{"compound": "monoclinic InMoO3", "space_group": "P21/c", "method": "r2SCAN", "cell volume per atom [Å³ per atom]": 13.7}